[r2SCAN] Al2AuAgO4 in P-6m2: conventional cell volume = 88.56 Å³, number of formula units Z = 1
[r2SCAN] CoMn4Nb5 in P4/mmm: unit cell volume (10 atoms) = 142.8 Å³
[r²SCAN+U] TiInO3 in P2_1/c: conventional cell volume (Z = 4) = 272.4 Å³
[r2SCAN] Pd2Sb in P-62m: volume of the unit cell = 156.2 Å³, number of atoms in the cell = 9, volume per atom = 17.35 Å³
[r2SCAN] Mn3Ac2O9 in I23: unit cell volume (56 atoms) = 728.6 Å³
[LDA] Hg3S2Se in P-3m1: cell volume V (Z = 1) = 123.9 Å³, volume per atom = 20.65 Å³
[SevenNet-l3i5 (machine-learned potential)] SnCe3La3Mg in P-4m2: cell volume V (8 atoms) = 242.5 Å³
[r²SCAN+U] Ni3Mg2O8 in C2/m: unit cell volume (Z = 2) = 250.4 Å³